Calculated properties

We ran r²SCAN, of the electrons alone, at long wavelengths on Bi2GaReO8 [Amm2] and found that its index of refraction (n) is 1.933 and its birefringence is 0.060.
When TlLuS2 [R-3m] is calculated with r²SCAN, of the electrons alone, the index of refraction (n) is 2.593.
When Na5LuMo4O16 [I41/a] is calculated with r²SCAN, of the electrons alone, at long wavelengths, the index of refraction (n) is 1.780 and the birefringence is 0.015.
When Ca2Ti3O8 [C2/m] is calculated with r²SCAN, of the electrons alone, at long wavelengths, the index of refraction (n) is 2.109 and the birefringence is 0.324.
We ran r²SCAN, of the electrons alone, at long wavelengths on Cs2ZrS2Cl2 [I4/mmm] and found that its index of refraction (n) is 2.188 and its birefringence is 0.635.
When Li3Sn2Cl7 [Cm] is calculated with PBEsol, of the electrons alone, at long wavelengths, the index of refraction (n) is 2.092 and the birefringence is 0.146.
When LiGa3O2F6 [P-3m1] is calculated with r²SCAN, of the electrons alone, at long wavelengths, the index of refraction (n) is 1.567 and the birefringence is 0.127.
When HfTi2S6 [R-3] is calculated with r²SCAN, of the electrons alone, at long wavelengths, the index of refraction (n) is 3.341 and the birefringence is 1.404.
When KNa2(IO3)3 [P3c1] is calculated with r²SCAN, of the electrons alone, at long wavelengths, the index of refraction (n) is 1.801 and the birefringence is 0.098.
We ran r²SCAN, of the electrons alone, at long wavelengths on Ac2MgZrO6 [P21/m] and found that its index of refraction (n) is 2.069 and its birefringence is 0.032.
We ran r²SCAN, of the electrons alone, at long wavelengths on LuAlF6 [C2/m] and found that its index of refraction (n) is 1.396 and its birefringence is 0.001.
When LiBaCl3 [R-3c] is calculated with r²SCAN, of the electrons alone, at long wavelengths, the index of refraction (n) is 1.756 and the birefringence is 0.014.
When Sr2CdMoO6 [C2/m] is calculated with r²SCAN, of the electrons alone, at long wavelengths, the index of refraction (n) is 2.170 and the birefringence is 0.019.
When Rb2LiAlF6 [R-3m] is calculated with r²SCAN, of the electrons alone, at long wavelengths, the index of refraction (n) is 1.433 and the birefringence is 0.003.
We ran r²SCAN, of the electrons alone, at long wavelengths on ordered K0.75Na0.25F [Pm-3m] and found that its index of refraction (n) is 1.383 and its birefringence is 0.000.
When ZrTi2S6 [P-31m] is calculated with r²SCAN, of the electrons alone, at long wavelengths, the index of refraction (n) is 3.357 and the birefringence is 1.391.
When Cs2BeF4 [Pnma] is calculated with r²SCAN, of the electrons alone, at long wavelengths, the index of refraction (n) is 1.475 and the birefringence is 0.001.
When Ba2LaSbO6 [R-3] is calculated with PBEsol, of the electrons alone, at long wavelengths, the index of refraction (n) is 2.100 and the birefringence is 0.029.
We ran r²SCAN, of the electrons alone, at long wavelengths on Ra2BeF6 [Fm-3m] and found that its index of refraction (n) is 1.580 and its birefringence is 0.000.
We ran r²SCAN, of the electrons alone, at long wavelengths on Zr3GeO8 [I-42m] and found that its index of refraction (n) is 2.188 and its birefringence is 0.086.
When cubic perovskite CsMgF3 is calculated with r²SCAN, of the electrons alone, at long wavelengths, the index of refraction (n) is 1.540 and the birefringence is 0.000.
When NaAlSi2O6 [P43212] is calculated with r²SCAN, of the electrons alone, at long wavelengths, the index of refraction (n) is 1.521 and the birefringence is 0.007. When NaAlSi2O6 (jadeite, C2/c) is measured, the refractive index is 1.66 (polycrystal, at 589 nm) and the size of the birefringence is 0.0135 (single crystal, average value for the natural mineral).
When Ge2SiO6 [P-31m] is calculated with r²SCAN, of the electrons alone, at long wavelengths, the index of refraction (n) is 1.971 and the birefringence is 0.077.
When LuMgF5 [C2/c] is calculated with r²SCAN, of the electrons alone, at long wavelengths, the index of refraction (n) is 1.440 and the birefringence is 0.014.
When Hg2SnS4 [I-4] is calculated with r²SCAN, of the electrons alone, at long wavelengths, the index of refraction (n) is 2.664 and the birefringence is 0.035.
When Tl2VO2F3 [Cm] is calculated with r²SCAN, of the electrons alone, at long wavelengths, the index of refraction (n) is 1.823 and the birefringence is 0.195.
When PbI2 [P-3m1] is calculated with LDA, of the electrons alone, the index of refraction (n) is 2.650 and the birefringence is 0.286. Measurements on it find a refractive index of 2.7.
When KTaB2O6 [Pmn21] is calculated with r²SCAN, of the electrons alone, at long wavelengths, the index of refraction (n) is 1.746 and the birefringence is 0.027.
We ran r²SCAN, of the electrons alone, at long wavelengths on CaZnGeO4 [I-4] and found that its index of refraction (n) is 1.818 and its birefringence is 0.032.
We ran r²SCAN, of the electrons alone, at long wavelengths on CaGeF6 [Pna21] and found that its index of refraction (n) is 1.410 and its birefringence is 0.007.
We ran PBEsol, of the electrons alone, at long wavelengths on Cs2PoSeS [Imm2] and found that its index of refraction (n) is 2.614 and its birefringence is 1.109.
When TiOF2 [Pm] is calculated with r²SCAN, of the electrons alone, at long wavelengths, the index of refraction (n) is 1.851 and the birefringence is 0.466.